Crystal	Space group	Functional	N(EF) [per eV per atom]
LaCu₃Zn₂	Cmcm	r²SCAN	0.37
Ba₂SrGe₆	Immm	r²SCAN	0.29